| Compound | Functional | Remark | Result |
|---|---|---|---|
| Ru(10-11) covered by ZrPtGe(101) | r²SCAN+rVV10 | - | W_sep 4.43 J/m^2; shortest interatomic distance across the interface 2.34 Å; interfacial contact potential -1.18 eV |
| CaHBr(001) covered by K2PtCl4(111) | r²SCAN+rVV10 | - | W_sep 0.152 J/m^2; shortest interatomic distance across the interface 3.22 Å; interface dipole potential -0.183 eV |
| I41/amd ZrSiO4(110) on R-3m RbHoS2(10-14) | r²SCAN+rVV10 | - | W_sep 0.48 J/m^2; shortest interatomic distance across the interface 2.42 Å; interface dipole potential 0.91 eV |
| hexagonal MoS2(0001) covered by SrH2(001) | r²SCAN+rVV10 | - | W_sep 0.38 J/m^2; shortest interatomic distance across the interface 2.87 Å; interface dipole potential -0.46 eV |
| SnTe(100) covered by Ag(100) | r²SCAN+rVV10 | this method failed a lab check: work of separation | W_sep 1.09 J/m^2 |
| Fm-3m RbBr(100) on Pa-3 MgTe2(100) | r²SCAN+rVV10 | - | W_sep 0.231 J/m^2; shortest interatomic distance across the interface 3.60 Å; interface dipole potential -0.796 eV |
| NdOCl(001) covered by Ti3Al(0001) | r²SCAN+rVV10 | this method failed a lab check: work of separation | W_sep 0.827 J/m^2 |
| cubic GaN(110) covered by WS2(0001), coincidence cell 3 | r²SCAN+rVV10 | - | W_sep 0.371 J/m^2; shortest interatomic distance across the interface 3.02 Å; interface dipole potential -0.166 eV |